According to r²SCAN+rVV10, tetragonal PbF$_{4}$(001) with a β′-NbRu(101) overlayer has a shortest interatomic distance across the interface of 1.98 angstrom and an interface dipole barrier of -3.84 eV.

At the r²SCAN+rVV10 level, AgAlBr$_{3}$Cl [P1, #1] shows a formation energy of -1.1 eV/atom.

At the r2SCAN level, HfSnSi2O7 [C2] shows an electric field gradient V$_{zz}$ at Si of 1.82 ×10²¹ V/m² and an asymmetry parameter of the electric field gradient at Si of 0.50.

At the r²SCAN+rVV10 level, Ba₂CeAg₂S₅ [C2/m, No. 12] shows a shear modulus of elasticity of 24 GPa and a Young's modulus of elasticity of 62 GPa.

At the r2SCAN level, AgZnAl$_{4}$ [P6$_{3}$/mmc, #194] shows a shear modulus of elasticity of 35 GPa and a Young's modulus of elasticity of 94 GPa.

At the r²SCAN+D3(BJ)-ATM level, cubic perovskite CsMgCl3 [Pm-3m] shows a frequency of the highest optical mode at Γ in the computed cell of 279.0 cm^-1.

According to r²SCAN+rVV10, CaY2Te3 [P-3m1] has a formation energy of -1.7 eV/atom.

According to r²SCAN with HSE06 band edges, Sb on Sn's site in Zn2SnO4 [Cmmm] (remark: further charges may be stable) has a (0/1+) donor level above the valence band of 2.47 eV and a (0/1+) donor level below the conduction band of 0.01 eV.

At the r²SCAN+U level, Na$_{5}$Co$_{3}$F$_{14}$ [P2$_{1}$/c, #14] shows a K/μ of 1.76, a longitudinal speed of sound of 4.82 km/s, a shear-wave speed c$_{s}$ of 2.74 km/s, an average speed of sound of 3.05 km/s, a θ$_{Debye}$ of 392 K and a minimum lattice contribution to the thermal conductivity of 1.1 W/(m K).

At the r2SCAN level, Ta$_{8}$Ni [I4/mmm, #139] (remark: metallic, and in good metals electrons carry most of the heat) shows a K/μ of 2.82, a longitudinal speed of sound of 4.32 km/s, a shear-wave speed c$_{s}$ of 2.12 km/s, an average speed of sound of 2.38 km/s, a θ$_{Debye}$ of 274 K and a minimum lattice contribution to the thermal conductivity of 0.71 W/(m K).

At the r²SCAN+U level, Cu$_{2}$Ta$_{4}$O$_{11}$ [C2/c, #15] shows a volume of 12 Å3/atom.

According to r²SCAN+rVV10, CN3SO2F3 [P21/c] has an energy above the hull (EAH) of 380 meV per atom, a cohesion energy of 4.12 eV/atom and a density ρ of 2.16 g/cc.

According to r²SCAN + spin-orbit coupling, Mg2Si [Pnma] (remark: The undoped crystal's own electrons and holes change the coefficient by 10 μV/K or more up to 10²¹ per cm³ at 300 K, up to 10²¹ at 600 K and up to 10²¹ at 900 K, and the second set's often at heavier doping and lower temperature too. Those values hang on the overlap, and on giving electrons and holes the same relaxation time. r2SCAN can close a real gap) has an intrinsic carrier conc. (T = 300 K) of 6e+20 cm⁻³, an intrinsic carrier conc. (T = 600 K) of 6.4e+20 cm⁻³ and an intrinsic carrier conc. (T = 900 K) of 7.1e+20 cm⁻³.

According to r²SCAN+rVV10, Au(SeO$_{3}$)Cl [P-1, #2] has a nearest-neighbour bond length d(Se–O) of 1.71 angstrom, a nearest-neighbour bond length d(Au–O) of 1.98 angstrom and a nearest-neighbour bond length d(Au–Cl) of 2.27 angstrom.

At the r²SCAN+rVV10 level, MgGe$_{2}$Se$_{5}$ [P-1, #2] shows a calculated bandgap of 0.1 eV.

At the r²SCAN+rVV10 level, FrNbOBr$_{4}$ [C2, #5] shows an effective mass of holes at an angle of 23° to [101] of 1.9 m_e, a hole eff. mass (b direction) of 4.0 m_e and an effective mass of holes at an angle of 2° to [10−1] of 5.2 m_e.